Computed values

Within r2SCAN, La6Sn3O2 in I4/mmm is found to have an absorption of a small sphere in water (400 to 700 nm) of 17 μm²/μm³ and an absorption of a small sphere in water (700 to 1350 nm) of 6.7 μm²/μm³. hexagonal ScAgSn in P-62m was studied in r2SCAN, where its absorption of a small sphere in water (400 to 700 nm) equals 13 μm²/μm³ and its absorption of a small sphere in water (700 to 1350 nm) equals 4.2 μm²/μm³.